Calculated properties

compound  space group  functional  result
Sr3MgTa2O9  P-3m1  DFT (r2SCAN)  EFG V_zz (Mg) -0.145 ×10²¹ V/m²; quadrupole asymmetry parameter for magnesium 0.00; size of the Mg NMR quadrupolar coupling C_Q 0.695 MHz; highest nuclear quadrupole resonance frequency of magnesium 0.209 MHz; EFG V_zz (Ta) 3.10 ×10²¹ V/m²; quadrupole asymmetry parameter for tantalum 0.00
MgCrO3  P-1  r2SCAN+U  EFG V_zz (Mg) 0.78 ×10²¹ V/m²; quadrupole asymmetry parameter for magnesium 0.45; size of the Mg NMR quadrupolar coupling C_Q 3.77 MHz; highest nuclear quadrupole resonance frequency of magnesium 1.09 MHz; EFG V_zz (Cr) -6.83 ×10²¹ V/m²; quadrupole asymmetry parameter for chromium 0.57
Sr2(CN2)BrCl  Cm  DFT (r2SCAN)  EFG V_zz (C) -4.22 ×10²¹ V/m²; quadrupole asymmetry parameter for carbon 0.04; EFG V_zz (Br) 1.73 ×10²¹ V/m²; quadrupole asymmetry parameter for bromine 0.20; size of the Br NMR quadrupolar coupling C_Q 12.9 MHz; highest nuclear quadrupole resonance frequency of bromine 6.51 MHz
CuIn3  P21/m  DFT (r2SCAN)  EFG V_zz (Cu) 0.94 ×10²¹ V/m²; quadrupole asymmetry parameter for copper 0.45; size of the Cu NMR quadrupolar coupling C_Q 5.01 MHz; highest nuclear quadrupole resonance frequency of copper 2.59 MHz
SrNiCoF6  P-31c  r2SCAN+U  EFG V_zz (F) -5.75 ×10²¹ V/m²; quadrupole asymmetry parameter for fluorine 0.42
ZrGe2  Fddd  DFT (r2SCAN)  EFG V_zz (Zr) -3.30 ×10²¹ V/m²; quadrupole asymmetry parameter for zirconium 0.41; size of the Zr NMR quadrupolar coupling C_Q 14.1 MHz; highest nuclear quadrupole resonance frequency of zirconium 4.09 MHz; EFG V_zz (Ge) -12.0 ×10²¹ V/m²; quadrupole asymmetry parameter for germanium 0.42
Tl2OsO2F4  C2/m  DFT (r2SCAN)  EFG V_zz (F) 15.7 ×10²¹ V/m²; quadrupole asymmetry parameter for fluorine 0.20
V6NiAs  Pm-3  DFT (r2SCAN)  EFG V_zz (V) -3.11 ×10²¹ V/m²; quadrupole asymmetry parameter for vanadium 0.16; size of the V NMR quadrupolar coupling C_Q 3.91 MHz; highest nuclear quadrupole resonance frequency of vanadium 0.835 MHz; EFG V_zz (Ni) 0.00 ×10²¹ V/m²; EFG V_zz (As) 0.00 ×10²¹ V/m²
MgCo5(P2O7)4  P-1  r2SCAN+U  EFG V_zz (Mg) 5.38 ×10²¹ V/m²; quadrupole asymmetry parameter for magnesium 0.21; size of the Mg NMR quadrupolar coupling C_Q 25.9 MHz; highest nuclear quadrupole resonance frequency of magnesium 7.69 MHz
K3Ac2BiS6  C2/m  r2SCAN+rVV10  EFG V_zz (Bi) -3.70 ×10²¹ V/m²; quadrupole asymmetry parameter for bismuth 0.13; size of the Bi NMR quadrupolar coupling C_Q 37.8 MHz; highest nuclear quadrupole resonance frequency of bismuth 6.29 MHz; EFG V_zz (Ac) 14.5 ×10²¹ V/m²; quadrupole asymmetry parameter for actinium 0.03
K2TiO2S  C2/c  DFT (r2SCAN)  EFG V_zz (K) -1.07 ×10²¹ V/m²; quadrupole asymmetry parameter for potassium 0.93; size of the K NMR quadrupolar coupling C_Q 1.56 MHz; highest nuclear quadrupole resonance frequency of potassium 0.883 MHz; EFG V_zz (Ti) 6.40 ×10²¹ V/m²; quadrupole asymmetry parameter for titanium 0.43
Cu2SnF8  C2/m  r2SCAN+U  EFG V_zz (Cu) 23.7 ×10²¹ V/m²; quadrupole asymmetry parameter for copper 0.66; size of the Cu NMR quadrupolar coupling C_Q 126 MHz; highest nuclear quadrupole resonance frequency of copper 67.3 MHz; EFG V_zz (Sn) 5.69 ×10²¹ V/m²; quadrupole asymmetry parameter for tin 0.28
V2CoPt3  Cmmm  DFT (r2SCAN)  EFG V_zz (V) -2.66 ×10²¹ V/m²; quadrupole asymmetry parameter for vanadium 0.28; size of the V NMR quadrupolar coupling C_Q 3.34 MHz; highest nuclear quadrupole resonance frequency of vanadium 0.710 MHz
Sc6CrS8  I4/mmm  DFT (r2SCAN)  EFG V_zz (Cr) -6.08 ×10²¹ V/m²; quadrupole asymmetry parameter for chromium 0.00; size of the Cr NMR quadrupolar coupling C_Q 22.0 MHz; highest nuclear quadrupole resonance frequency of chromium 11.0 MHz
Ti4MnCo  P4/mmm  DFT (r2SCAN)  EFG V_zz (Mn) -0.39 ×10²¹ V/m²; quadrupole asymmetry parameter for manganese 0.00; size of the Mn NMR quadrupolar coupling C_Q 3.11 MHz; highest nuclear quadrupole resonance frequency of manganese 0.932 MHz; EFG V_zz (Co) -1.01 ×10²¹ V/m²; quadrupole asymmetry parameter for cobalt 0.00
ZrPd3Zn2  P-3m1  DFT (r2SCAN)  EFG V_zz (Zr) -1.28 ×10²¹ V/m²; quadrupole asymmetry parameter for zirconium 0.00; size of the Zr NMR quadrupolar coupling C_Q 5.45 MHz; highest nuclear quadrupole resonance frequency of zirconium 1.64 MHz
NaAgMgI4  Imma  r2SCAN+rVV10  EFG V_zz (Mg) -0.81 ×10²¹ V/m²; quadrupole asymmetry parameter for magnesium 0.22; size of the Mg NMR quadrupolar coupling C_Q 3.91 MHz; highest nuclear quadrupole resonance frequency of magnesium 1.16 MHz
RbScSnCl6  P312  r2SCAN+rVV10  EFG V_zz (Rb) -0.62 ×10²¹ V/m²; quadrupole asymmetry parameter for rubidium 0.00; size of the Rb NMR quadrupolar coupling C_Q 2.01 MHz; highest nuclear quadrupole resonance frequency of rubidium 1.01 MHz; EFG V_zz (Sc) -0.158 ×10²¹ V/m²; quadrupole asymmetry parameter for scandium 0.00
La6Zn5Ge  Cmmm  DFT (r2SCAN)  EFG V_zz (Ge) -1.39 ×10²¹ V/m²; quadrupole asymmetry parameter for germanium 0.09; size of the Ge NMR quadrupolar coupling C_Q 6.59 MHz; highest nuclear quadrupole resonance frequency of germanium 1.10 MHz
Pd9Al2Te  P4/mmm  DFT (r2SCAN)  EFG V_zz (Al) -0.12 ×10²¹ V/m²; quadrupole asymmetry parameter for aluminum 0.00; size of the Al NMR quadrupolar coupling C_Q 0.439 MHz; highest nuclear quadrupole resonance frequency of aluminum 0.132 MHz; EFG V_zz (Te) 11.0 ×10²¹ V/m²; quadrupole asymmetry parameter for tellurium 0.00
Sc4FeRu3  I4/mmm  DFT (r2SCAN)  EFG V_zz (Sc) -0.71 ×10²¹ V/m²; quadrupole asymmetry parameter for scandium 0.80; size of the Sc NMR quadrupolar coupling C_Q 3.80 MHz; highest nuclear quadrupole resonance frequency of scandium 0.759 MHz; EFG V_zz (Fe) -7.79 ×10²¹ V/m²; quadrupole asymmetry parameter for iron 0.04
ScZrNiSi2  C2/m  DFT (r2SCAN)  EFG V_zz (Sc) -0.56 ×10²¹ V/m²; quadrupole asymmetry parameter for scandium 0.68; size of the Sc NMR quadrupolar coupling C_Q 3.00 MHz; highest nuclear quadrupole resonance frequency of scandium 0.612 MHz; EFG V_zz (Zr) 4.89 ×10²¹ V/m²; quadrupole asymmetry parameter for zirconium 0.54
GdOs2Si2  I4/mmm  DFT (r2SCAN)  EFG V_zz (Gd) -19.9 ×10²¹ V/m²; quadrupole asymmetry parameter for gadolinium 0.00; size of the Gd NMR quadrupolar coupling C_Q 610 MHz; highest nuclear quadrupole resonance frequency of gadolinium 305 MHz; EFG V_zz (Si) 1.95 ×10²¹ V/m²; quadrupole asymmetry parameter for silicon 0.00
VCr2Ge  P42/mmc  DFT (r2SCAN)  EFG V_zz (V) -1.43 ×10²¹ V/m²; quadrupole asymmetry parameter for vanadium 0.38; size of the V NMR quadrupolar coupling C_Q 1.80 MHz; highest nuclear quadrupole resonance frequency of vanadium 0.380 MHz; EFG V_zz (Cr) 1.57 ×10²¹ V/m²; quadrupole asymmetry parameter for chromium 0.85